Calculated properties

Within rVV10, BiSbSe2Te (P21/m) is found to have a formation energy from the elements of -0.24 eV per atom. Within DFT-r2SCAN, Bi2CuO4 (P4/ncc) is found to have a formation energy from the elements of -1.16 eV per atom. Within DFT-r2SCAN, Dy2Fe12P7 (Pm) is found to have a formation energy from the elements of -0.57 eV per atom. Mo3Se4 (R-3m) was studied in r2SCAN+rVV10 (remark: not the ground state), where its formation energy from the elements equals -0.10 eV per atom. As2Cu15O20 (P1) was studied in DFT-r2SCAN, where its formation energy from the elements equals -0.82 eV per atom. Within DFT (LDA), As2Ge2HgP2Zn (P1) is found to have a formation energy from the elements of -0.02 eV per atom. HfO6SnZn2 (P21/c) was studied in DFT-PBEsol, where its formation energy from the elements equals -2.08 eV per atom. An atomically thin sheet of PbSe2Sn was studied in DFT-HSE06 (remark: doubtful: it includes the strain energy of another functional's geometry), where its formation energy from the elements equals -0.35 eV per atom.